With PET-OMAD-S (machine-learned potential), we obtain for intermetallic Nb5Pb (Cmmm, orthorhombic) a lowest optical-branch frequency at the BZ center (negative for an imaginary mode) of 75.71 cm^-1.
Calculations on baddeleyite-type titanium(IV) oxide (300 K) with DFT (r2SCAN) yield a phonon frequency below which 50% of the heat is carried of 133 cm^-1 and a phonon frequency below which 90% of the heat is carried of 347 cm^-1.
With DFT (r2SCAN), we obtain for the (10-11) surface of Cu6GeWS8 (P63mc) (ending in 2 S over Cu, from the bulk band edges) a surface IP of 5.96 eV.
Calculations on magnesium boronitride (Mg3BN3) (P6_3/m, hexagonal) with DFT (r2SCAN) yield a hull distance of 40 meV/atom, an energy of cohesion of 4.68 eV atom⁻¹ and a density ρ of 2.96 g/cm³. As measured, Mg3BN3 (tetragonal, high-pressure phase) has a density of 2.75 g/cm³.
Calculations on a V_O center in MgPt3O6 (magnesium platinum oxide) (Cmmm, orthorhombic) (8p position with fractional coordinates 0.21, 0.37, 0) with DD-RSH-CAM (remark: further charges may be stable) yield a (-1/0) thermodynamic transition level above the valence band edge of 0.35 eV and a (-1/0) thermodynamic transition level below the conduction band edge of 1.13 eV.
Calculations on BaMgTe2 (barium magnesium telluride) (Pnma, orthorhombic) with hybrid DFT (HSE06) yield a calculated VBM–CBM gap of 1.95 eV.
With r²SCAN+rVV10, we obtain for Tl4SnSe3 (I4/mcm) a bulk modulus B of 40 GPa.
With hybrid DFT (HSE06), we obtain for a trirutile Al2TeO6(101) slab (O termination above Al, O, O and Te, from the bulk band edges) a surface IP of 8.24 eV.